## LiLu2O3(OH) (No. 160)
PBE0 results
net magnetic moment: 0.00 μB/formula unit

## elpasolite Rb2KVF6
LAK results
net magnetic moment: 2.0 μB/formula unit

## NaCrSi2O6 (C2/c)
PBE+D3 results
remark: in its own antiferromagnetic order
net magnetic moment: 0.00 μB/formula unit

## BiCr2IrO8 (No. 65)
r2SCAN+U results
net magnetic moment: 4.00 μB/formula unit

## FeBe8Ge3Si4P16 (I-4)
r2SCAN results
remark: the magnetic order is undecided
net magnetic moment: 4.00 μB/formula unit

## In4Te3 (No. 58)
r2SCAN+rVV10 results
net magnetic moment: 0.00 μB/formula unit

## Ta2S4I (P3m1)
r2SCAN+rVV10 results
net magnetic moment: 0.00 μB/formula unit

## V3Ni2Ge (No. 227)
PBE results
net magnetic moment: 3.59 μB/formula unit

## Ag4Se (No. 11)
r2SCAN+rVV10 results
net magnetic moment: 0.00 μB/formula unit

## V2SSe3 (No. 156)
HSE06 results
remark: another spin order may be lower
net magnetic moment: 2.00 μB/formula unit

## Ru4Co5 (No. 139)
PBEsol results
remark: another spin order may be lower
net magnetic moment: 1.07 μB/formula unit

## Cu2FeCrO4 (No. 166)
r2SCAN+U results
net magnetic moment: 2.0 μB/formula unit

## Ti2VCu (No. 123)
r2SCAN results
net magnetic moment: 0.93 μB/formula unit

## Ta3C2 (No. 166)
r2SCAN+rVV10 results
net magnetic moment: 0.00 μB/formula unit

## Co2PtSiO4 (No. 42)
HSE06 results
remark: another spin order may be lower
net magnetic moment: 6.0 μB/formula unit

## Ca2Pd2NH (Pmmm)
r2SCAN results
net magnetic moment: 0.00 μB/formula unit

## TlY2CoO5 (No. 71)
r2SCAN results
net magnetic moment: 0.00 μB/formula unit

## Sc3ZnN (No. 167)
r2SCAN results
net magnetic moment: 0.00 μB/formula unit

## WTeSe (P-3m1)
r2SCAN+rVV10 results
net magnetic moment: 0.00 μB/formula unit

## Mn2FeP2 (No. 115)
r2SCAN results
net magnetic moment: 4.05 μB/formula unit

## Ba3MgCd5As6 (No. 157)
HSE06+D3 results
net magnetic moment: 0.00 μB/formula unit

## TiAg2Al5 (No. 139)
r2SCAN results
net magnetic moment: 0.00 μB/formula unit

## Sr3AsP2 (No. 189)
HSE06 results
net magnetic moment: 0.00 μB/formula unit

## Ru4Co2PdNi (No. 38)
AM05 results
remark: another spin order may be lower
net magnetic moment: 3.46 μB/formula unit